PBEsol gives C2Hf2Ti (space group R-3m) a density of electronic states g(E) within roughly 0.2 eV on either side of the Fermi level of 0.412 states/eV per atom, a Hill-averaged shear modulus G_H of 92.72 GPa, an aggregate Young's modulus Y (VRH) of 234.8 GPa, an elastic constant C11 of 383.2 GPa, an elastic constant C12 of 86.21 GPa and an elastic constant C13 of 63.27 GPa.
r²SCAN+U+rVV10 gives Cu2MnI4 (space group P-42m) a Cu 3d PDOS per atom integrated over occupied states of 9.9, an occupied Cu 3d band centre relative to the VBM of -1.25 eV, a Mn 3d PDOS per atom integrated over occupied states of 5.2, an occupied Mn 3d band centre relative to the VBM of -4.69 eV, an I 5p PDOS per atom integrated over occupied states of 5.5 and an occupied I 5p band centre relative to the VBM of -3.18 eV.
PET-MAD-S 1.6 (machine-learned potential) predicts that Ag3As2CsRb2 (space group R-3m) has a lowest q = 0 optical phonon frequency ν_opt (minus sign if imaginary) of 48.05 cm⁻¹.
HSE06 gives OSc2 (space group P-3m1) a largest sphere-integrated Sc moment magnitude of 0.26 Bohr magnetons.
r²SCAN predicts that CuGaMn2 (space group P4/mmm) has a bulk elastic modulus of 96 GPa.
PET-OMat-S (machine-learned potential) gives InMg2Zr (space group P4/mmm) a bulk elastic modulus of 62 GPa.
r²SCAN predicts that B2Ca2Pd7Sr (space group R-3m) has a 4d-projected local density of states at the Fermi level per eV per strontium atom of 0.12, a 3d-projected local density of states at the Fermi level per eV per calcium atom of 0.20, a 4d-projected local density of states at the Fermi level per eV per palladium atom of 0.10 and a 2p-projected local density of states at the Fermi level per eV per boron atom of 0.31.
r²SCAN+rVV10 shifted to the HSE06 gap gives C18H18N2O8 (space group P-1) a direct absorption onset at α = 1 μm⁻¹ of 4.35 eV, a calculated blueshift of the absorption onset from the bandgap of 0.28 eV, a direct absorption onset at α = 10 μm⁻¹ of 4.70 eV, a direct contribution to the absorption coefficient at 589 nm of 0.00 per μm and a photovoltaic efficiency limit of a 0.5 μm film from direct optical transitions of 0.0 %.
HSE06 predicts that AsPRh (space group P21) has a calculated E_g of 0.86 eV.
r²SCAN+U gives CaO12P4V (space group C2/c) an elastic tensor component C46 of -15.4 GPa.
HSE06 gives α′-gallium(III) sulfide (space group Cc) a net magnetization of 0.00 μ_B/atom.
r²SCAN gives PtZn2 (space group Cmcm) a modulus of elasticity in shear of 57.5 GPa, a Young's modulus of 154 GPa, a Poisson ratio of 0.34, a calculated density of 12.8 g/cm3, a bulk modulus of elasticity of 164 GPa and a universal anisotropic index of 0.31.
r²SCAN gives Ba2Ga6NiRu (space group R-3m) an absorptive part ε_2 of the interband dielectric function averaged from 800 to 2500 nm of 37.
r²SCAN predicts that Al4Ir3La2Pt (space group P-4m2) has a 5d-projected local density of states at the Fermi level per eV per lanthanum atom of 0.69, a 4f-projected local density of states at the Fermi level per eV per lanthanum atom of 0.091, a 5d-projected local density of states at the Fermi level per eV per iridium atom of 0.40, a 5d-projected local density of states at the Fermi level per eV per platinum atom of 0.11 and a 3p-projected local density of states at the Fermi level per eV per aluminum atom of 0.44.
r²SCAN predicts that Mn2As (dimanganese arsenide) (space group Pnma) has a Mn 3d PDOS per atom integrated over occupied states of 5.6, an occupied Mn 3d band center relative to the Fermi level of -3.36 eV, an As 4s PDOS per atom integrated over occupied states of 1.7, an occupied As 4s band center relative to the Fermi level of -12.67 eV, an As 4p PDOS per atom integrated over occupied states of 4.3 and an occupied As 4p band center relative to the Fermi level of -4.77 eV.
r²SCAN, from the Fermi surface gives HfN2Y (space group R-3m) a mean plasma frequency of 6.38 eV.
DD-RSH-CAM predicts that Al2GaP2Sb (space group I-4m2) (ε_[001] = -3.6%, uniaxial) has a calculated direct gap E_g,dir of 1.609 eV.
r²SCAN+rVV10 predicts that WSeS (tungsten sulfoselenide) (space group P-3m1) has a convex hull distance ΔE_hull of 13 meV atom⁻¹, a cohesive energy E_c of 5.48 eV per atom, a calculated density of 8.44 g/cm3 and an energy of formation including the spin-orbit interaction of -0.728 eV per atom.
r²SCAN+rVV10 predicts that ErI6Li2Na (space group C2) has a frequency of the softest optical mode at the Brillouin-zone center of 43 cm⁻¹, a frequency of the highest optical mode at the Γ point (LO–TO splitting included) of 249 cm⁻¹ and an average polar-mode frequency ⟨ω⟩ of 108 cm⁻¹.
HSE06+SOC predicts that holes in GaAs (gallium arsenide) (space group P42/mnm) has a S (600 K, doping 1e+18 cm⁻³) of 533 uV/K, a S (600 K, doping 1e+19 cm⁻³) of 339 uV/K, a S (600 K, doping 1e+20 cm⁻³) of 170 uV/K and a S (600 K, doping 1e+21 cm⁻³) of 66 uV/K.
AM05 predicts that MgZnS2 (space group I41/amd) has a calculated direct gap E_g,dir of 1.444 eV.
r²SCAN gives Sc3Ti2TaN6 (space group C2/m) a modulus of elasticity in shear of 188 GPa, a Young's modulus of 455 GPa, a Poisson ratio of 0.21, a calculated density of 6.54 g/cm3, a bulk modulus of elasticity of 262 GPa and a universal anisotropic index of 0.05.
r²SCAN+rVV10 predicts that Hg2IO (space group C2/c) has an electron effective mass in a direction tilted 13 degrees from the c axis of 0.54 m₀, a b-axis electron effective mass of 0.56 m₀ and a m_e* (13° from a*) of 0.86 m₀.
r²SCAN gives Bi2PdZr6 (space group P-62m) an absorptive part ε_2 of the interband dielectric function averaged from 800 to 2500 nm of 34.